Calculated properties

r2SCAN run on Y4Co2Cu3 (P2/m) finished: total magnetic moment per atom = 0.0 μ_B/atom
r2SCAN run on Ba2IrO4 (I4/mmm) (remark: the magnetic order is undecided) finished: total magnetic moment per atom = 0.1 μ_B/atom
r2SCAN run on chalcopyrite GaAs0.5P0.5 finished: total magnetic moment per atom = 0.0 μ_B/atom
r2SCAN run on Rb4ZnO3 (P63/mmc) finished: total magnetic moment per atom = 0.0 μ_B/atom
PBE run on GdPdTe (F-43m) finished: total magnetic moment per atom = 0.0 μ_B/atom
r²SCAN+rVV10 run on NiIr7 (P-6m2) (remark: the magnetic order is undecided) finished: total magnetic moment per atom = 0.1 μ_B/atom
r2SCAN run on Li4BeN2 (P63/mmc) finished: total magnetic moment per atom = 0.0 μ_B/atom
rev-vdW-DF2 run on PtTe (R-3m) finished: total magnetic moment per atom = 0.0 μ_B/atom
HSE06 run on Dion–Jacobson RbSr2Nb3O10 finished: total magnetic moment per atom = 0.0 μ_B/atom
PBE run on SiO2 (I-4m2) finished: total magnetic moment per atom = 0.0 μ_B/atom
PBE run on Os4RhIr4 (I4/mmm) finished: total magnetic moment per atom = 0.0 μ_B/atom
r2SCAN run on Pt7AgB (F-43m) finished: total magnetic moment per atom = 0.0 μ_B/atom
PBE run on TaNiAl (F-43m) finished: total magnetic moment per atom = 0.0 μ_B/atom
HSE06 run on NaAsTe2 (C2/c) finished: total magnetic moment per atom = 0.0 μ_B/atom
r2SCAN run on La2YGa2 (P4/mbm) finished: total magnetic moment per atom = 0.0 μ_B/atom
r2SCAN run on skutterudite RhAs3 finished: total magnetic moment per atom = 0.0 μ_B/atom
r2SCAN run on Ag2ScVS4 (Pmma) finished: total magnetic moment per atom = 0.0 μ_B/atom
r²SCANh run on RbBiW2O8 (C2/c) finished: total magnetic moment per atom = 0.0 μ_B/atom
r2SCAN run on W3IrPt2 (P-6m2) finished: total magnetic moment per atom = 0.0 μ_B/atom
r²SCAN+rVV10 run on KSn2SbTe (R3m) finished: total magnetic moment per atom = 0.0 μ_B/atom
r²SCAN+rVV10 run on La2MgSi2 (P4/mbm) finished: total magnetic moment per atom = 0.0 μ_B/atom
r2SCAN run on ScPt3H (Pm-3m) finished: total magnetic moment per atom = 0.0 μ_B/atom
r²SCAN+U run on Ca2CoAlO5 (P1) finished: total magnetic moment per atom = 0.0 μ_B/atom
r²SCAN+U run on BiNiReO6 (P2_1) finished: total magnetic moment per atom = 0.0 μ_B/atom
r2SCAN run on KHoIn7 (P4/mmm) (remark: 4f moments left out) finished: total magnetic moment per atom = 0.0 μ_B/atom
r2SCAN run on LuSe2S (Cmcm) finished: total magnetic moment per atom = 0.0 μ_B/atom
r²SCAN+U run on CeMoBO6 (P2_1/c) (remark: the magnetic order is undecided) finished: total magnetic moment per atom = 0.1 μ_B/atom
r2SCAN run on PbF2 (P-62c) finished: total magnetic moment per atom = 0.0 μ_B/atom
r2SCAN run on Na2Zn6O7 (C2/m) finished: total magnetic moment per atom = 0.0 μ_B/atom
r2SCAN run on CoIrBeSi (F-43m) finished: total magnetic moment per atom = 0.0 μ_B/atom
r²SCAN+U run on CdMnSi2O6 (C2) finished: total magnetic moment per atom = 0.0 μ_B/atom
r2SCAN run on ScMoAs (Pnma) finished: total magnetic moment per atom = 0.0 μ_B/atom